Calculated properties

Mg2Cd2TeSe3 in No. 5 / r²SCAN+rVV10 / vibrational contribution to the entropy at 50 K 55.2 J/(mol K) / vibrational contribution to the entropy at 100 K 128.0 J/(mol K) / vibrational contribution to the entropy at 200 K 237.6 J/(mol K) / vibrational contribution to the entropy at 298 K 311.2 J/(mol K) / vibrational contribution to the entropy at 600 K 446.4 J/(mol K) / vibrational contribution to the entropy at 1000 K 547.2 J/(mol K)
RhSe2 in Pnma / r2SCAN / hull distance 0.0 meV per atom / cohesive energy per atom 4.02 eV/atom / N(EF) 0.16 per eV per atom / bare electronic specific heat coefficient γ 1.11 mJ/(mol K²) / theoretical density 7.34 g/cm³ [expt.: RhSe2 (pyrite, Pa-3): density = 8.03 g/cm³ (powder, experimental density)]
Sc2MnPt9 in No. 123 / r2SCAN / hull distance 7 meV per atom / cohesive energy per atom 6.11 eV/atom / N(EF) 0.77 per eV per atom / bare electronic specific heat coefficient γ 21.7 mJ/(mol K²) / theoretical density 16.98 g/cm³ / formation energy per atom including spin-orbit coupling -0.882 eV/atom
Hf2NbCN2 in No. 107 / PBEsol+DMFT / electronic specific heat coefficient 4.590 mJ/(mol K²)
Ca2PdF6 in No. 64 / r2SCAN / vibrational contribution to the entropy at 50 K 11.7 J/(mol K) / vibrational contribution to the entropy at 100 K 52.2 J/(mol K) / vibrational contribution to the entropy at 200 K 143.1 J/(mol K) / vibrational contribution to the entropy at 298 K 215.1 J/(mol K) / vibrational contribution to the entropy at 600 K 360.0 J/(mol K) / vibrational contribution to the entropy at 1000 K 471.6 J/(mol K)
L12 Ni3Si, -1% axial strain in the [110] direction / PBEsol+DMFT / electronic specific heat coefficient 6.944 mJ/(mol K²)
SrSiO3 in No. 33 / r2SCAN / vibrational contribution to the entropy at 50 K 8.5 J/(mol K) / vibrational contribution to the entropy at 100 K 28.0 J/(mol K) / vibrational contribution to the entropy at 200 K 66.0 J/(mol K) / vibrational contribution to the entropy at 298 K 97.0 J/(mol K) / vibrational contribution to the entropy at 600 K 167.0 J/(mol K) / vibrational contribution to the entropy at 1000 K 225.5 J/(mol K) [expt.: SrSiO3 (C2/c): standard entropy = 96.6 J/(mol K) (298 K)]
Hf3Ru3Ge2Si in No. 189 / r2SCAN / hull distance 0.0 meV per atom / cohesive energy per atom 6.50 eV/atom / N(EF) 0.38 per eV per atom / bare electronic specific heat coefficient γ 8.10 mJ/(mol K²) / theoretical density 11.74 g/cm³ / formation energy per atom including spin-orbit coupling -0.897 eV/atom